DFT results

formula & symmetry & theory & result \\
\hline
Hf$_4$S & P2/c & DFT (r2SCAN) & unit-cell volume 210.8 Å³; number of atoms in the cell 10; volume per atom 21.08 Å³ \\
thorium monoxide & Fm$\bar{3}$m & DFT (PBE) & unit-cell volume 132.5 Å³; number of formula units Z 4; volume per atom 16.56 Å³ \\